DFT results

monoclinic nickel(II) perrhenate in #12; r2SCAN; mean Ni spin magnetic moment including the spin polarization it induces 1.99 μB
tetragonal Pt<sub>4</sub>CuZn in #123; r2SCAN; volume-normalised absorption cross-section of a small spherical particle in water over 400–700 nm 17 μm²/μm³; volume-normalised absorption cross-section of a small spherical particle in water over 700–1350 nm 3.6 μm²/μm³
amorphous S<sub>56</sub>Si<sub>24</sub>Ag<sub>20</sub>; r²SCAN with HSE06's shift (remark: a learned potential made the glass); refractive index (1550 nm) 2.206
monoclinic LaN<sub>2</sub> in #15; r2SCAN; E<sub>f</sub> -1.05 eV atom⁻¹
Ca2Si9B36C in Cm; r2SCAN (remark: without LO-TO splitting); highest optical phonon frequency at Γ 1101 cm^-1
tetragonal Ba<sub>8</sub>Sb<sub>5</sub>Te in #82; r²SCAN+rVV10; resistivity–mean free path product along the worst axis 66.7 ×10⁻¹⁶ Ω m²
CuMgZnInTe4 in I-4; HSE06; calculated smallest direct band-gap energy E<sub>g</sub>,dir 1.49 eV; calculated fundamental gap including spin–orbit effects 1.24 eV
In2ClF in P21/m; r²SCAN+rVV10; convex hull distance ΔE<sub>hull</sub> 41 meV/atom; E<sub>coh</sub> 3.28 eV atom⁻¹; density ρ 4.99 g/cm^3
monoclinic Li<sub>3</sub>Mg<sub>2</sub>RuO<sub>6</sub> in #12; r2SCAN; net spin moment 0.00 Bohr magnetons per atom
monoclinic dysprosium sesquioxide in #12; r²SCAN shifted to the HSE06 gap; long-wavelength refractive index 1.96; optical permittivity ε<sub>opt</sub> 3.85; refractive index at a wavelength of 589 nm 1.99; long-wavelength birefringence 0.041; birefringence at a wavelength of 589 nm 0.043; V-number 47; vs experiment: refractive index = 2.035 (B-type, at 589 nm, only one index listed); Dy2O3 (Ia-3): electronic permittivity = 3.42 (optical region, evaporated thin film)
Cu2O in Pn-3m, Mg on Cu's site next to Zn on Cu's site; HSE06 (remark: the host may rearrange around Mg_Cu–Zn_Cu(+1)); binding energy E<sub>b</sub> for (Mg<sub>Cu</sub>–Zn<sub>Cu</sub>)<sup>+</sup> from Mg<sub>Cu</sub><sup>+</sup> + Zn<sub>Cu</sub><sup>0</sup> (positive if bound) 0.58 eV
tetragonal Hf<sub>2</sub>TiAu in #123; r2SCAN; interband ε<sub>2</sub> at 3 eV 12; interband ε<sub>2</sub> at 5 eV 7.4
monoclinic Ba<sub>6</sub>N<sub>3</sub>Te in #11; r²SCAN+rVV10; magnetization 0.012 T; spin polarization at the Fermi level 35 %
triclinic C<sub>32</sub>H<sub>16</sub>GeI<sub>4</sub>N<sub>8</sub> in #2; r²SCAN+rVV10; Ge 4s electron count per atom (filled states) 0.9; VBM-referenced center of mass of the occupied Ge 4s partial DOS -10.73 eV; Ge 4p electron count per atom (filled states) 1.5; VBM-referenced center of mass of the occupied Ge 4p partial DOS -5.83 eV; C 2p electron count per atom (filled states) 2.7; VBM-referenced center of mass of the occupied C 2p partial DOS -5.47 eV
triclinic NaCa<sub>6</sub>TiSi<sub>4</sub>O<sub>16</sub>(O<sub>2</sub>) in #2; r2SCAN; convex hull distance ΔE<sub>hull</sub> 42 meV/atom; E<sub>coh</sub> 5.99 eV atom⁻¹; density ρ 2.99 g/cm^3
Ni₂WC₈N₈ (112) surface in I4/mcm, No. 140, top layer 2 C, then 2 N, from the bulk band edges; HSE06; surface ionization potential 5.83 eV